Simulation summary

rhombohedral CaZr2Ge2O6(BO3)2 (#148), temperature: 300 / Boltzmann equation in the hybrid HSE06 / mean lattice thermal conductivity at 300 K by the Boltzmann equation in HSE06 7.87 W/(m K) / lattice thermal conductivity in HSE06 at 300 K in the worst direction 4.30 W/(m K) / ratio of the best direction's lattice thermal conductivity to the worst's at 300 K by the Boltzmann equation in HSE06 2.25 / mean width of the phonons, as a share of their frequency, at 300 K by the Boltzmann equation in HSE06 1.40 % / share of the lattice thermal conductivity that is tunnelling between modes at 300 K by the Boltzmann equation in HSE06 5.96 %
hexagonal Sb2Te (P-3m1), -0.8% uniaxial strain along [1-100] / r2SCAN+D3(BJ) / lowest optical phonon at the zone centre (negative if imaginary) 24.00 cm⁻¹
Ga0.75Cu0.25N (#186), random mixed crystal / r2SCAN meta-GGA / volume 11.3 Å³/atom
ZrP2O6F2, freestanding sheet / DFT (PBEsol) / electron affinity 3.66 eV